Calculated properties

## gamma TiAl
GGA-PBEsol results
conventional cell volume (2 atoms): 31.55 Å³

## tetragonal HfZr<sub>3</sub>P<sub>2</sub> (space group I4mm)
MACE-MPA-0 (machine-learned potential) results
unit cell volume: 216.1 Å³
number of formula units Z: 2

## InAsO3 (space group R3m)
PET-MAD-S 1.6 (machine-learned potential) results
cell volume (hexagonal axes): 232.0 Å³
number of atoms in the cell: 15
volume per atom: 15.47 Å³

## trigonal ZrTi<sub>2</sub>C<sub>3</sub> (space group P-3m1)
WC results
unit-cell volume (6 atoms): 65.29 Å³

## orthorhombic BP (space group Fmm2)
LDA results
unit-cell volume (Z = 4): 127.7 Å³

## rhombohedral CaLa<sub>2</sub>VO<sub>6</sub> (space group R-3)
PET-OMat-S (machine-learned potential) results
cell volume V (hexagonal axes): 414.0 Å³
number of atoms in the cell: 30
volume per atom: 13.80 Å³

## MoCu12 (space group Im-3)
GGA-PBEsol results
unit cell volume: 319.9 Å³
number of formula units Z: 2

## cubic CaMgRh<sub>4</sub> (space group F-43m)
r²SCAN results
unit cell volume: 401.0 Å³
number of formula units Z: 4

## PbCdTe2O6 (space group Pm)
MACE-MPA-0 (machine-learned potential) results
cell volume V (Z = 1): 169.2 Å³

## monoclinic Ni<sub>4</sub>SiGe<sub>3</sub> (space group Pm)
r²SCAN results
conventional cell volume: 103.6 Å³
number of formula units Z: 1

## tetragonal MoPt<sub>2</sub>Ni<sub>3</sub>Si<sub>6</sub> (space group P4mm)
GGA-PBEsol results
conventional cell volume (Z = 1): 154.9 Å³
volume per atom: 12.91 Å³

## trigonal GaSc<sub>5</sub>N<sub>6</sub> (space group P-3m1)
MACE-MPA-0 (machine-learned potential) results
unit cell volume: 134.0 Å³
number of formula units Z: 1
volume per atom: 11.17 Å³

## tetragonal HfZrMoRh (space group P4mm)
HSE results
unit-cell volume: 71.05 Å³
number of atoms in the cell: 4

## FePt3Ni4 (space group Immm)
r²SCAN results
unit-cell volume (Z = 2): 203.3 Å³
volume per atom: 12.71 Å³

## monoclinic Ca<sub>2</sub>N<sub>2</sub>S (space group C2/c)
r²SCAN+SOC results
volume of the unit cell (Z = 4): 348.1 Å³

## rhombohedral Cu (space group R-3m)
GFN1-xTB (tight binding) results
unit-cell volume (hexagonal axes): 125.8 Å³
number of atoms in the cell: 9